DFT results

NaErS2 (R-3m), V_{Er} center, at the chemical potential limit most favorable to the defect
functional: r²SCAN with HSE06 band edges
remark: further charges may be stable
ΔH_f (E_F = E_VBM + E_g/2): 1.93 eV

Ag2CuRhF6 (P21/c)
functional: r²SCAN
total magnetic moment per atom: 0.00 Bohr magnetons per atom

EuZrSi3O9 (P-6c2)
functional: r²SCAN
formation energy relative to the convex hull: 12 meV/atom
E_coh per atom: 6.63 eV/atom
crystallographic density D_x: 4.09 g/cm^3

Mn5Fe (Cmmm)
functional: r²SCAN
dω_max/dP: 5.2 cm-1/GPa
Grueneisen coefficient of the highest-lying vibrational mode: 1.56
minimum phonon Gruneisen parameter with a low-frequency cutoff of 50 cm-1: 0.7
bulk modulus (K): 82 GPa